Q: What does MS2 give for C1 Mo1 (No. 216)?
A: The cell volume V is 101.2 Å³ and the number of formula units Z is 4.